{"formula": "alumina with a crystalline Zr3Nb overlayer, interfacial oxygen 2 nm⁻²", "xc": "DFT (r2SCAN)", "remark": "a learned potential made the glass", "Φm of the separated electrode [eV]": 3.661, "work per unit area to separate the interface without relaxation [J/m^2]": 3.347}
{"formula": "zirconia with a Ni3Zn overlayer", "xc": "DFT (r2SCAN)", "remark": "a learned potential made the glass", "Φm of the separated electrode [eV]": 4.298, "work per unit area to separate the interface without relaxation [J/m^2]": 1.641}
{"formula": "hafnium oxide with a crystalline Pt3Ta overlayer, interfacial oxygen 4.5 nm⁻²", "xc": "DFT (r2SCAN)", "remark": "a learned potential made the glass", "Φm of the separated electrode [eV]": 6.194, "work per unit area to separate the interface without relaxation [J/m^2]": 3.080}
{"formula": "alumina with a MgNi overlayer", "xc": "DFT (r2SCAN)", "remark": "a learned potential made the glass", "Φm of the separated electrode [eV]": 3.297, "work per unit area to separate the interface without relaxation [J/m^2]": 1.611}
{"formula": "zirconia with a largely disordered calcium overlayer, interfacial oxygen 2 nm⁻²", "xc": "DFT (r2SCAN)", "remark": "a learned potential made the glass", "Φm of the separated electrode [eV]": 3.012, "work per unit area to separate the interface without relaxation [J/m^2]": 4.190}
{"formula": "zirconia with a crystalline Ir3Au overlayer, interfacial oxygen 4.5 nm⁻²", "xc": "DFT (r2SCAN)", "remark": "a learned potential made the glass", "Φm of the separated electrode [eV]": 6.202, "work per unit area to separate the interface without relaxation [J/m^2]": 1.907}
{"formula": "hafnium oxide with a Co3Pt overlayer", "xc": "DFT (r2SCAN)", "remark": "a learned potential made the glass", "Φm of the separated electrode [eV]": 4.464, "work per unit area to separate the interface without relaxation [J/m^2]": 1.918}
{"formula": "hafnium oxide with a La3Nb overlayer", "xc": "DFT (r2SCAN)", "remark": "a learned potential made the glass", "Φm of the separated electrode [eV]": 2.709}
{"formula": "alumina with a crystalline AlMg overlayer", "xc": "DFT (r2SCAN)", "remark": "a learned potential made the glass", "Φm of the separated electrode [eV]": 3.662, "work per unit area to separate the interface without relaxation [J/m^2]": 1.686}